DFT results

ordered inverse spinel dizinc stannate (P4122), temperature: 600, carriers: holes, doping: 19 by DFT (r2SCAN) → best-to-worst-axis S²σ ratio at 600 K from AMSET, at the hole concentration that maximises the best-axis S²σ 1.4, maximum p-type thermoelectric figure of merit at 600 K (assumed κL) 0.30, deformation potential E_def of the valence band 1.8 eV, ε∞ used in AMSET 4.1